We ran SevenNet-l3i5 (machine-learned potential) on ordered In$_{0.5}$Al$_{0.5}$Ag$_{3}$ (space group P4/mmm, No. 123) (remark: without LO-TO splitting) and found that its highest Γ-point phonon frequency is 158 1/cm.

We ran HSE06 on Mn$_{4}$OF$_{6}$ (space group P4$_{2}$/nmc, No. 137) and found that its calculated minimum direct band gap is 4.11 eV.

When GaAl$_{2}$BN$_{4}$ (space group I$\bar{4}$2m, No. 121) is calculated with PBEsol, the lowest optical phonon frequency at Γ (imaginary shown as negative) is 263.7 1/cm, the average high-frequency dielectric constant is 5.222, the lattice thermal conductivity (κ$_{xx}$ + κ$_{yy}$ + κ$_{zz}$)/3 at 300 K is 74.38 W m⁻¹ K⁻¹, the κ$_{L}$ (⊥ c, 300 K) is 78.37 W m⁻¹ K⁻¹, the phonon thermal conductivity along the c-axis at 300 K is 66.39 W m⁻¹ K⁻¹ and the isotopically pure lattice thermal conductivity κ$_{pure}$ at 300 K, averaged over x, y and z is 77.53 W m⁻¹ K⁻¹.

We ran r²SCAN on YbIr3B2 (space group P6/mmm) and found that its Bader partial charge averaged over Yb sites is 1.48 e, its Bader partial charge averaged over Ir sites is -0.55 e and its Bader partial charge averaged over B sites is 0.09 e.